| Crystal | Symmetry | Case | Theory | Remark | Result |
|---|---|---|---|---|---|
| Y$_{8}$ZnAl$_{2}$ | C2/m, No. 12 | - | DFT (r2SCAN) | - | quadrupole coupling size (Al) 3.73 MHz; highest NQR line (Al) 1.00 MHz |
| a-O$_{0.6667}$Si$_{0.3333}$ | - | Cl in an interstitial position ($\mathrm{Cl_{i}}$), average over sites | hybrid DFT (HSE06) | this method failed its lab check; a learned potential made the glass; HSE06 spreads holes too much in silica | effective correlation energy U (charge 0) 1.70 eV |
| Co$_{2}$Pt | - | (001) slab, thickness ≈ 11 Å, Fe substituted for the outermost Co | DFT-PBEsol | doubtful | spin polarisation near the Fermi level -68.74 % |
| AuSn$_{3}$Se$_{2}$ | I4/mmm, No. 139 | - | r²SCAN+rVV10 | - | interband ε2 (0.5 eV) 27; interband ε2 (0.75 eV) 30; interband ε2 (1 eV) 30; interband ε2 (1.25 eV) 31; interband ε2 (1.5 eV) 30; interband ε2 (2 eV) 29 |
| ordered Mg$_{0.25}$Zn$_{0.75}$Se$_{0.75}$Te$_{0.25}$ | Amm2, No. 38 | - | r²SCAN+D3(BJ) | - | mean electronic relative permittivity 6.153; long-wavelength refractive index (mean over directions) 2.480 |
| TlGaF6 | R-3 | - | r²SCAN+D3(BJ)-ATM | - | lowest optical phonon at the zone centre (negative if imaginary) 119.1 cm⁻¹; mean electronic relative permittivity 2.571; long-wavelength refractive index (mean over directions) 1.603; birefringence (extraordinary less ordinary index) 0.023 |
| ZrRhGe$_{2}$ | Pbam, No. 55 | - | DFT (r2SCAN) | - | absorption of a small sphere in water (400 to 700 nm) 12 μm²/μm³; absorption of a small sphere in water (700 to 1350 nm) 5.7 μm²/μm³ |
| tetragonal NdNi₂As₂ | P4/nmm, tetragonal | - | DFT (r2SCAN) | - | resistivity rise at 300 K 0.35 % per K; resistivity at 77 K 5.8 μΩ cm; resistivity of 8nm wire along best of three axes at 300 K 53 μΩ cm; current weighted mean free path at 300 K 8.9 nm; Drude lifetime at 300 K 11 fs; electronic thermal conductivity by Wiedemann Franz at 300 K 25 W/(m K) |